Calculated properties

MACE-MPA-0 (machine-learned potential) run on Fe5Pb (P2/m, monoclinic) finished: conventional cell volume (6 atoms) = 82.42 Å³
LDA run on Sc2GeSb2Se7 (P-3m1, trigonal) finished: conventional cell volume (12 atoms) = 284.0 Å³, volume per atom = 23.67 Å³
HSE06+D3 run on Re(NH3)2O(OH)2·2H2O (C2) finished: conventional cell volume = 293.2 Å³, number of atoms in the cell = 40, volume per atom = 7.330 Å³
HSE03 run on CoGaAl2 (Cmcm, orthorhombic) finished: conventional cell volume (16 atoms) = 222.8 Å³